First-principles data

Formula  Space group  Case  Functional  Remark  Heat of solution at saturation [eV]  Change of volume [Å³ per solute atom]
hexagonal ZrP  P63/mmc  dilute Sn solute  DFT-r2SCAN  it replaces P  0.65  10.7
NbRuP  Pnma, #62  isolated Al solute atom  DFT-r2SCAN  it replaces P  1.21  4.5